[r²SCAN] TlCu3Se2 (space group C2/m, monoclinic): magnetic moment = 0.0 μB per atom